First-principles data

r2SCAN with HSE06 band edges run on cubic antiperovskite Ca3GeO in Pm-3m, N on Ge's site finished: ZPL energy for hole capture by the 0 charge state = 0.30 eV, reorganisation energy λ for hole capture by a centre of charge 0 = 0.33 eV
r2SCAN+rVV10 run on Pm-3n Nb3Te (110)/Cmc2_1 Gd3GaO6 (110) junction (remark: this method failed a lab check: work of separation) finished: ideal work of separation = 2.10 J m⁻²
DFT (r2SCAN) run on ZrIrCuSn in F-43m finished: formation energy relative to the convex hull = 97 meV atom⁻¹, cohesive energy = 5.52 eV/atom, density = 11.43 g/cm^3, E_form (SOC) = -0.519 eV/atom
r2SCAN+rVV10 run on CaF2-type CoSi2, substitutional antimony on the cobalt site, on 1 of 8 sublattice sites finished: energy of substitution = 4.24 eV
DFT (r2SCAN) run on gamma-CsAlF4 finished: calculated energy band gap = 7.53 eV
hybrid DFT (HSE06) run on InGaAl5As7 in R3m finished: mean atomic volume = 23.7 A^3/atom
PBEsol+DMFT at 600 K with a fixed double counting, paramagnetic run on Co7Si in Fm-3m finished: DMFT gap in the paramagnetic phase = 0.0 eV, m*/m_band (DMFT) = 1.88, γ_DMFT per f.u. = 69.5 mJ/(mol K²), instantaneous local moment (DFT+DMFT) = 1.62 μ_B, long-time local moment from DMFT = 0.72 μ_B
hybrid DFT (HSE06) run on AlNb0.75Ta0.25O4 in C2/m, random solid solution finished: calculated band gap with SOC = 5.19 eV, calculated E_g^dir = 5.46 eV, calculated bandgap bowing coefficient b = 0.52 eV
DFT (r2SCAN) run on Sc4MgIr5 in P4/mmm finished: color coordinate L* = 79, CIELAB a* (+ red, − green) = 2, CIELAB b* = 20, metric chroma C*_ab = 20
r2SCAN+rVV10 run on ordered PtTe1.5Se0.5 in C2/m finished: Pt-5d N(E_F) per eV per Pt atom = 0.33, Te-5s N(E_F) per eV per Te atom = 0.034, Te-5p N(E_F) per eV per Te atom = 0.32, Se-4p N(E_F) per eV per Se atom = 0.33
r2SCAN+SOC run on WO2(SeO3) in Cc, conduction electrons finished: thermopower at 600 K for a doping level of 1e+18 cm⁻³ = -801 μV/K, thermopower at 600 K for a doping level of 1e+19 cm⁻³ = -602 μV/K, thermopower at 600 K for a doping level of 1e+20 cm⁻³ = -403 μV/K, thermopower at 600 K for a doping level of 1e+21 cm⁻³ = -200 μV/K
hybrid DFT (HSE06) run on Ti2AlN MAX phase, under biaxial strain of +1% in the (0001) plane, other dimensions fixed finished: calculated energy band gap = 0.00 eV [observed: unstrained Ti2AlN (MAX phase, P63/mmc): band gap 0 eV (a metal, no gap)]